Calculated properties

| formula | space group | case | lab value | method | result |
|---|---|---|---|---|---|
| AsCd2Cl | No. 160 | (11-20)-oriented surface, film thickness 8.8 Å | - | HSE06 | calculated energy gap 1.57 eV |
| S4V3 | No. 176 | double counting: fixed, kelvin: 600 | - | PBEsol+DMFT at 600 K with a fixed double counting, paramagnetic | charge gap of the paramagnetic DMFT solution 0.0 eV; DMFT mass renormalization 2.7; γ_DMFT per f.u. 36.8 mJ/(mol K²); largest screened local moment along one axis from paramagnetic DMFT 1.2 μ_B; maximum DMFT instantaneous local moment √⟨m_z²⟩ 2.17 μ_B |
| CoGaLuO4 | No. 160 | - | - | r²SCAN+U | net magnetization 0.00 Bohr magnetons per atom |
| KLi2LaSb2 | P-3m1 | - | - | r²SCAN+rVV10 | density ρ 4.20 g/cm^3; cohesive energy per atom 3.31 eV/atom |
| Ti5ON4 | I4/m | - | - | PBE | net magnetization 0.00 Bohr magnetons per atom |
| CsGaH4 | No. 62 | - | - | PBEsol | calculated smallest direct band-gap energy E_g,dir 4.81 eV |
| α-CTa2 | No. 164 | (0001) biaxial strain, ε = -1.2% | unstrained CTa2 (P-3m1): resistivity 49 μΩ cm (293 K) | PBEsol | lowest optical-branch frequency at the BZ center (negative for an imaginary mode) 130.0 cm^-1; phonon-limited in-plane resistivity ρ_ab at 300 K 15.22 μΩ·cm; c-axis resistivity due to electron-phonon scattering at 300 K 12.81 μΩ·cm; electron-phonon mass enhancement parameter λ 0.178; electron mean free path (EMFP) at 300 K 18.68 nm |
| CuPt-ordered In0.5Ga0.5As | - | - | - | r²SCAN+rVV10 | density ρ 5.49 g/cm^3; energy relative to the most stable decomposition products 34 meV atom⁻¹; cohesive energy per atom 3.32 eV/atom |